Calculated properties

r2SCAN+rVV10 predicts that Ag2 Au1 Br6 Li1 (space group P1, no. 1) has a n(Ag 4d) per atom summed over filled states of 9.9, a silver 4d band centre (filled states only, valence band top at zero) of -2.55 eV, a n(Au 5d) per atom summed over filled states of 9.3, a gold 5d band centre (filled states only, valence band top at zero) of -4.40 eV, a n(Br 4p) per atom summed over filled states of 5.4 and a bromine 4p band centre (filled states only, valence band top at zero) of -2.65 eV.

r²SCAN predicts that Lu2O2Se (space group P-3m1) has a calculated minimum direct band gap of 2.634 eV.

r²SCAN gives Ba1 Ir1 La2 (space group R3m, no. 160) (remark: without LO-TO splitting) a highest optical phonon frequency at Γ of 136 1/cm.

PBEsol+DMFT gives Co3 Fe3 Pt2 (space group Fmmm, no. 69) (-0.75% biaxial strain in the (010) plane) a calculated energy band gap of 0.00 eV.